Crystal, Space group, Method, Remark, Result
Cs3NpO2Cl4, C2/c, r²SCAN+rVV10, -, splitting between the top valence band and the next same-spin band 0.00 eV; separation of the valence-band edges of the two spin channels 1.62 eV
Bi3(O2)(PO4)3, C2, r²SCAN, -, E_above_hull 17 meV/atom; cohesive energy Ec 4.70 eV atom⁻¹; density 5.60 g/cm3; ΔHf (incl. SOC) -1.783 eV atom⁻¹
KGa₅SnAsP₅, No. 156, HSE06, -, "calculated smallest direct band-gap energy Eg,dir 1.48 eV; density 4.15 g/cm3; decomposition energy (negative if stable) 31 meV/atom"
Sc₂ZrPt intermetallic, No. 63, r²SCAN, -, Sc 3d partial density of states at the Fermi level per eV per Sc atom 0.98; Zr 4d partial density of states at the Fermi level per eV per Zr atom 1.41; Pt 5d partial density of states at the Fermi level per eV per Pt atom 0.25
TiAl(101) on a LiCl(001) substrate, -, r²SCAN+rVV10, this method failed a lab check: a work of adhesion's change between two substrates, work of separation 0.34 J m⁻²; work of adhesion (limited to the metal's work of cohesion) 0.34 J m⁻²; equilibrium wetting angle θeq 147 degrees
Ca3Cu2Sn4, C2/m, r²SCAN, -, C_abs/V of a small sphere in water (400–700 nm) 13 μm²/μm³; C_abs/V of a small sphere in water (700–1350 nm) 6.6 μm²/μm³
Y2Fe2Al, Immm, r²SCAN, -, Drude plasma energy ħΩ_p 2.37 eV; √⟨v_F²⟩ 2.44 ×10⁵ m/s; ρλ 23.7 ×10⁻¹⁶ Ω m²; lowest free-carrier plasma energy 1.90 eV; highest plasma frequency ωp in any direction 2.96 eV; ρλ product along the best axis 16.8 ×10⁻¹⁶ Ω m²
film of RhSi(110) on BaSrTi₂O₆(100) [perovskite (110)], -, r²SCAN+rVV10, this method failed a lab check: work of separation, work of separation 1.43 J m⁻²
Eu(BH4)2, Pbcn, r²SCAN and HSE06, -, frequency ω of the strongest infrared-active mode 2425 cm-1; intensity of the strongest infrared line 775 km/mol; total infrared intensity 3577 km/mol; frequency of the highest polar LO mode 2460 cm-1
HgAl2Cl8, C2/c, r²SCAN+rVV10, -, electron mass parallel to the b-axis 1.1 m0; effective electron mass at 2° to the a* axis 1.4 m0; me* (2° from [001]) 1.6 m0
BaPtBi₂ intermetallic, No. 65, r²SCAN+rVV10, -, intensity reflection coefficient at 450 nm 43 %; intensity reflection coefficient at 550 nm 47 %; intensity reflection coefficient at 633 nm 49 %; intensity reflection coefficient at 650 nm 48 %
La₂Th₂S₇ (lanthanum thorium sulfide), No. 44, HSE06, -, calculated energy band gap 1.4 eV